{"compound": "NaBiTe2", "space_group": "R-3m", "method": "PET-OMat-S (machine-learned potential)", "energy of formation [eV/atom]": -0.54}
{"compound": "SiGa", "space_group": "Fm-3m", "method": "SevenNet-0 (machine-learned potential)", "energy of formation [eV/atom]": 0.14}
{"compound": "TiZr2Ge", "space_group": "R-3m", "method": "PBE", "remark": "not the ground state", "energy of formation [eV/atom]": -0.20}
{"compound": "CdSb", "space_group": "Pbca", "measured": "formation enthalpy = -14.4 kJ/mol (298 K)", "method": "r2SCAN+rVV10", "energy of formation [eV/atom]": -0.08}
{"compound": "KSn2IrS6", "space_group": "P6_3/mcm", "method": "r²SCAN", "energy of formation [eV/atom]": -0.80}
{"compound": "GaPN2", "space_group": "P2_1", "method": "HSE06", "energy of formation [eV/atom]": -0.39}
{"compound": "PdPtGeSi", "space_group": "Pm", "method": "PBEsol", "energy of formation [eV/atom]": -0.59}
{"compound": "Cu2GeO5", "space_group": "P-1", "method": "r2SCAN+rVV10", "energy of formation [eV/atom]": -1.01}